DFT results

Q: What does r2SCAN+rVV10 give for Rb2LiSbS4 in Fddd?
A: The cell volume (Z = 8) is 1882 Å³.

Task: estimate the MACE-MPA-0 (machine-learned potential) result for Ta4CrW3N4 in I4mm.
Answer: cell volume 290.0 Å³, number of formula units Z 2 and volume per atom 12.08 Å³

Q: What does MACE-MPA-0 (machine-learned potential) give for RbLaGe$_{2}$O$_{6}$ in P4/mmm?
A: The cell volume is 118.5 Å³, the number of formula units Z is 1 and the volume per atom is 11.85 Å³.

Task: estimate the GGA-PBEsol result for KCdI$_{2}$Br in P4/mmm.
Answer: cell volume (5 atoms) 186.7 Å³

Task: estimate the GGA-PBE result for bromargyrite (AgBr).
Answer: cell volume 199.3 Å³ and number of formula units Z 4

Q: What does GGA-PBE give for Si?
A: The cell volume (8 atoms) is 164.2 Å³.

Q: What does MACE-MPA-0+D3(BJ) (machine-learned potential) give for ordered BaZr$_{0.5}$Ti$_{0.5}$O$_{3}$ in Amm2?
A: The cell volume (20 atoms) is 279.7 Å³.

Q: What does rev-vdW-DF2 give for SnPO$_{3}$ in C2/m?
A: The cell volume is 331.5 Å³ and the number of atoms in the cell is 20.

Task: estimate the LDA result for Ti$_{3}$AuIn$_{2}$ in P4/mmm.
Answer: cell volume (6 atoms) 103.7 Å³ and volume per atom 17.28 Å³

Task: estimate the r²SCAN result for La4Co2Sn5 in C2/m.
Answer: cell volume 590.3 Å³ and number of formula units Z 2

Q: What does MACE-MPA-0 (machine-learned potential) give for MgNb2Ti in P4/mmm?
A: The cell volume is 73.62 Å³ and the number of atoms in the cell is 4.

Q: What does r²SCAN give for Rh$_{5}$CuAl$_{4}$ in P4/mmm?
A: The cell volume is 131.0 Å³ and the number of atoms in the cell is 10.

Task: estimate the r²SCAN result for Li$_{2}$CaGeO$_{4}$ in I$\bar{4}$2m.
Answer: cell volume 173.4 Å³ and number of formula units Z 2

Q: What does r2SCAN+rVV10 give for EuZnSn in Imm2?
A: The cell volume (Z = 4) is 295.0 Å³.

Task: estimate the MN15 result for rhombohedral KNbO$_{3}$.
Answer: cell volume (hexagonal axes) 190.9 Å³ and number of formula units Z 3

Q: What does r²SCAN give for BeS in Pc?
A: The cell volume (Z = 40) is 1223 Å³.